Calculations on rhombohedral Cs$_{2}$RaP$_{2}$O$_{6}$ (space group #166) with HSE06 hybrid DFT yield a calculated least direct gap of 6.24 eV, a calculated band gap with spin-orbit coupling of 5.75 eV and a calculated least direct gap with spin-orbit coupling of 6.24 eV. Calculations on IrSbAs (space group P21/c) with HSE06 hybrid DFT yield a calculated least direct gap of 1.35 eV, a calculated band gap with spin-orbit coupling of 1.22 eV and a calculated least direct gap with spin-orbit coupling of 1.30 eV. When IrSbAs (phase not stated) is measured, the band gap is 0.4 eV (ceramic, thermal gap, approximate, from data up to 800 K, resistivity vs temperature). With HSE06 hybrid DFT, we obtain for rhombohedral La$_{3}$Au$_{3}$Bi$_{3}$As (space group #161) a calculated least direct gap of 0.89 eV, a density of 10.62 g/cm³ and an energy above competing phases of 37 meV/atom. Calculations on monoclinic K$_{3}$LiV$_{2}$Cl$_{9}$ (space group #12) with HSE06 hybrid DFT yield a calculated least direct gap of 0.53 eV. Calculations on monoclinic K$_{3}$DySc$_{2}$Te$_{6}$ (space group #12) with HSE06 hybrid DFT (remark: 4f levels left out) yield a calculated least direct gap of 2.41 eV, a calculated band gap with spin-orbit coupling of 1.38 eV and a calculated least direct gap with spin-orbit coupling of 2.12 eV. With HSE06 hybrid DFT, we obtain for CsPr(SO4)2 (space group Pnna) (remark: 4f levels left out) a calculated least direct gap of 7.32 eV. With HSE06 hybrid DFT, we obtain for trigonal Mg$_{2}$CdBr$_{6}$ (space group #162) a calculated least direct gap of 4.73 eV and a calculated band gap with spin-orbit coupling of 4.61 eV. With HSE06 hybrid DFT, we obtain for monoclinic Cu$_{2}$HgSiSe$_{3}$S (space group #8) a calculated least direct gap of 1.11 eV and a calculated band gap with spin-orbit coupling of 1.07 eV.